SevenNet-l3i5+D3(BJ) (machine-learned potential) gives YLuO3 (space group R-3c) a volume per atom of 14 A^3/atom.
HSE06 gives the (11-1) surface of Ag2CdSSnTe3 (space group Cm, monoclinic) (outermost layer Ag, subsurface Te, from the bulk band edges) a surface ionization potential (IP) of 5.8 eV.
r2SCAN+rVV10 predicts that amorphous Si81La14Al5 oxynitride with 56% N (remark: a learned potential made the glass; this method failed its lab check; its conductivities tend to be low) has an AF thermal conductivity at 300 K of 0.970 W/m·K and a thermal diffusivity at 300 K of 0.489 mm²/s.
r2SCAN gives the (001) surface of LaNi2Sn2 (space group P4/nmm, tetragonal) (outermost layer Ni, subsurface 2 Sn) a vacuum work function of 4.5 eV.
r2SCAN predicts that AsInPt6 (space group P4/mmm, tetragonal) has a Pt 5d partial density of states at the Fermi level per eV per Pt atom of 0.66, an In 5s partial density of states at the Fermi level per eV per In atom of 0.012, an In 5p partial density of states at the Fermi level per eV per In atom of 0.061, an As 4s partial density of states at the Fermi level per eV per As atom of 0.098 and an As 4p partial density of states at the Fermi level per eV per As atom of 0.44.
G₀W₀@r2SCAN predicts that ClN2NdSr2 (space group P-3m1, trigonal) (remark: 4f levels left out) has a calculated G₀W₀ quasiparticle band gap of 2.23 eV.
r2SCAN predicts that CaO6Pb2U (space group P2_1/c, monoclinic) has a Fröhlich α (electrons) of 12.4 and a mean energy of the longitudinal polar phonons of 43 meV.
HSE06 predicts that the B–B complex (B_Si–B_Si) in β-N4Si3 (remark: shallow levels aren't counted) has a minimum stable defect charge q of -2 e.
r2SCAN+U predicts that CrF6InV (space group P312, trigonal) (at 300 K) has a lattice thermal conductivity (κl) along [100] of 1.8 W/m·K, a b-axis lattice thermal conductivity of 1.8 W/m·K and a lattice thermal conductivity κl in the c direction of 0.54 W/m·K.
r2SCAN+rVV10 with HSE06 band edges gives Br vacancy in C15H12Br2N2O3 (space group Cc) (site 4a at 0.09 0.27 0.56, in equilibrium with the phases into which the crystal would decompose) an energy of defect formation with the Fermi level at the gap centre of 1.68 eV.
r2SCAN+rVV10 shifted to the HSE06 gap gives CdCsDySe3 (space group Cmcm, orthorhombic) a n∞ of 2.32, a high-frequency relative permittivity of 5.36, an index of refraction n for 589 nm light of 2.46, a static electronic birefringence of 0.125, an optical anisotropy Δn (589 nm) of 0.162 and a νd of 12.
r2SCAN+rVV10 with HSE06 band edges gives cubic CaF2 (110) covered by tetragonal MgF2 (110), coincidence cell 3 a valence band offset ΔEv (positive if lower in the substrate) of -0.424 eV and a conduction band offset ΔEc (positive if lower in the substrate) of -0.285 eV.